Ba3TaBi2As3 (P6_3/mcm); r2SCAN; crystallographic density D_x 6.89 g/cm³; signed distance to the hull of all other phases (positive above) 56 meV atom⁻¹; energy of cohesion 3.96 eV per atom; N(E_F) 0.85 per eV per atom
CaBiF7 (P2_1/m); r2SCAN; crystallographic density D_x 4.47 g/cm³
Sr3IrI3 (I4132); r²SCAN+rVV10; crystallographic density D_x 5.40 g/cm³; signed distance to the hull of all other phases (positive above) 80 meV atom⁻¹; energy of cohesion 3.82 eV per atom
KBiTi2O6 (Pmma); r2SCAN; crystallographic density D_x 5.61 g/cm³; energy of cohesion 5.63 eV per atom [experiment: K0.5Bi0.5TiO3 (alloy, tetragonal, P4mm): density = 5.77 g/cm³ (ceramic, 298 K, X-ray density, powder XRD Rietveld)]